Mg2HgZnTe4 (space group P3m1) by SCAN -> unit cell volume (8 atoms) 258.9 Å³
monoclinic CaNi(SeO$_3$)$_2$ (space group P2$_1$/c, monoclinic) by r²SCAN+U -> cell volume V 253.0 Å³, number of atoms in the cell 20, volume per atom 12.65 Å³
monoclinic PbCu$_2$O$_2$ (space group C2/c, monoclinic) by DFT-r2SCAN -> unit cell volume 300.6 Å³, number of formula units Z 4
tetragonal Cu$_2$HgTiTe$_4$ (space group P-42m, tetragonal) by DFT-r2SCAN -> cell volume 233.4 Å³, number of formula units Z 1
monoclinic ordered Mg$_{0.4}$Cd$_{0.6}$O (space group Cm, monoclinic) by MACE-MPA-0 (machine-learned potential) -> conventional cell volume (20 atoms) 297.9 Å³
tetragonal LiTe (space group P4$_2$/mcm, tetragonal) by DFT-r2SCAN -> cell volume (12 atoms) 331.6 Å³
tetragonal BaAuRhP$_2$ (space group I-4m2, tetragonal) by optB88-vdW -> volume of the conventional unit cell 215.6 Å³, number of formula units Z 2
rhombohedral AgGaTe$_2$ (space group R3m, rhombohedral) by DFT-r2SCAN -> conventional cell volume (hexagonal axes, 12 atoms) 375.9 Å³
Mg8S6TeSe (space group Pm) by MACE-MPA-0 (machine-learned potential) -> unit cell volume 400.7 Å³, number of formula units Z 1
hexagonal Ru$_6$BSi$_2$ (space group P-62m, hexagonal) by DFT-PBE -> conventional cell volume 113.1 Å³, number of formula units Z 1
monoclinic InGaSnO$_5$ (space group P2/m, monoclinic) by DFT-PBE -> unit cell volume 428.0 Å³, number of atoms in the cell 32
β-CuI (space group P6$_3$mc, hexagonal) by r²SCAN+rVV10 -> volume of the unit cell (4 atoms) 107.0 Å³
monoclinic Sc$_3$As$_2$S (space group C2/m, monoclinic) by r²SCAN+SOC -> unit-cell volume (12 atoms) 235.0 Å³
monoclinic MgZn$_2$Te$_3$ (space group Cc, monoclinic) by PET-OMat-S (machine-learned potential) -> cell volume V 748.6 Å³, number of atoms in the cell 24, volume per atom 31.19 Å³
orthorhombic Ta$_3$VC$_4$ (space group Pmmm, orthorhombic) by DFT (LDA) -> unit cell volume (8 atoms) 82.75 Å³
AuGa2 (space group Fm-3m) by HSE06+D3 -> unit cell volume (12 atoms) 215.9 Å³
tetragonal NaBiS$_2$ (space group I4$_1$/amd, tetragonal) by DFT-PBE -> conventional cell volume 383.5 Å³, number of formula units Z 4
tetragonal KAg$_2$SbS$_4$ (space group I-42m, tetragonal) by DFT-r2SCAN -> volume of the conventional unit cell (16 atoms) 406.2 Å³
tetragonal CaFeCoC$_2$ (space group I-4m2, tetragonal) by PET-OMat-S (machine-learned potential) -> unit cell volume 116.8 Å³, number of atoms in the cell 10, volume per atom 11.68 Å³
ilmenite-type ZnGeO$_3$ (space group R-3, rhombohedral) by DFT-r2SCAN -> unit cell volume (hexagonal axes, 30 atoms) 295.8 Å³, volume per atom 9.860 Å³
cubic Ba$_2$AlTaO$_6$ (space group Fm-3m, cubic) by MACE-MPA-0 (machine-learned potential) -> cell volume V 521.3 Å³, number of formula units Z 4
rhombohedral CsCrF$_6$ (space group R-3, rhombohedral) by r²SCAN+U -> unit cell volume (hexagonal axes, Z = 3) 402.5 Å³
Ta8Si (space group I4/mmm) by r²SCAN+SOC -> unit-cell volume (18 atoms) 315.1 Å³
monoclinic Nb$_3$MoCo$_4$Si$_4$ (space group Pm, monoclinic) by DFT-r2SCAN -> conventional cell volume 155.6 Å³, number of atoms in the cell 12